{"compound": "InAl2GaAs3Sb", "space_group": "Cm", "system": "(010) surface, 8.3 Å film", "method": "DFT (LDA)", "surface electron affinity [eV]": 4.09}
{"compound": "InGa4P5", "space_group": "Cm", "system": "(010) surface, 7.8 Å film", "method": "HSE06@PBE", "surface electron affinity [eV]": 3.81}
{"compound": "hexagonal diamond Si(112̄0) surface", "system": "slab thickness 5.7 Å, H-passivated", "method": "DFT-PBE", "surface electron affinity [eV]": 3.04}
{"compound": "chalcopyrite CuGaSe₂(110) surface", "system": "d_slab = 5.9 Å", "measured": "CuGaSe2 (I-42d): surface electron affinity = 4 eV", "method": "HSE06+D3(BJ)", "surface electron affinity [eV]": 4.54}
{"compound": "rock-salt ScN", "space_group": "Fm-3m", "system": "(001) surface, 6.8 Å film", "method": "DFT-PBE", "surface electron affinity [eV]": 3.32}
{"compound": "CaMg₂Sb₂(101̄1) surface", "space_group": "P3̄m1", "system": "d_slab = 17.7 Å", "method": "rSCAN", "surface electron affinity [eV]": 4.06}
{"compound": "PbPS3", "system": "sheet, on the lattice of SnPS3", "method": "DFT-PBE", "electron affinity [eV]": 3.97}
{"compound": "Ge₂Sb₄Se₃Te₅", "space_group": "Cm", "system": "freestanding sheet, thickness of 2 layers", "method": "r²SCAN+rVV10", "remark": "doubtful", "surface electron affinity [eV]": 5.84}
{"compound": "ordered Hf₀.₅Ti₀.₅S₂", "space_group": "P2/m", "system": "freestanding sheet, 1-layer", "method": "DFT-PBE", "surface electron affinity [eV]": 5.63}
{"compound": "SnPb₃TeSSe₂", "system": "freestanding sheet", "method": "WC", "remark": "doubtful", "electron affinity [eV]": 3.29}
{"compound": "ordered In₀.₅Al₀.₅N(110) surface", "space_group": "I4̄2d", "system": "d_slab = 10.0 Å", "method": "DFT-HSE06", "surface electron affinity [eV]": 3.90}
{"compound": "RbInBr₄(010) surface", "space_group": "P2₁/c", "system": "d_slab = 7.2 Å", "method": "DFT-PBEsol", "surface electron affinity [eV]": 3.86}